Simulation summary

With MACE-MPA-0 (machine-learned potential), we obtain for IrCoAl2 (P4/mmm) a unit cell volume of 50.76 Å³ and a number of atoms in the cell of 4. Calculations on Mg5Ga2Sn2 (Cmce) with DFT-r2SCAN yield a unit cell volume of 789.8 Å³, a number of formula units Z of 4 and a volume per atom of 21.94 Å³. Calculations on Zr2RuZn (P4/mmm) with DFT-HSE06 yield a unit cell volume of 71.28 Å³ and a number of formula units Z of 1. Calculations on Hf3Nb3CrN7 (Cm) with SevenNet-0 (machine-learned potential) yield a unit cell volume (Z = 2) of 312.4 Å³. With EAM (force field), we obtain for PtNi2 (P-3m1) a unit cell volume (Z = 1) of 36.12 Å³. With DFT-r2SCAN, we obtain for In2SnSe (I-42d) a unit cell volume (Z = 4) of 530.1 Å³. Calculations on YMg3Ga2 (Immm) with DFT-r2SCAN yield a unit cell volume (Z = 4) of 519.8 Å³. With DFT-PBEsol, we obtain for Sc7Ti (P-6m2) a unit cell volume of 180.5 Å³, a number of formula units Z of 1 and a volume per atom of 22.57 Å³. Calculations on ScGaAl2N4 (P3m1) with DFT-PBEsol yield a unit cell volume of 92.81 Å³, a number of atoms in the cell of 8 and a volume per atom of 11.60 Å³. With DFT-PBE, we obtain for Si2ZrTiO8 (Pmm2) a unit cell volume of 191.0 Å³ and a number of formula units Z of 1. With MACE-MPA-0 (machine-learned potential), we obtain for SrMnSb2 (P4/nmm) (remark: not the ground state) a unit cell volume (Z = 2) of 222.7 Å³ and a volume per atom of 27.83 Å³. Calculations on KLaHfRuO6 (F-43m) with DFT-PBEsol yield a unit cell volume (Z = 4) of 505.7 Å³ and a volume per atom of 12.64 Å³.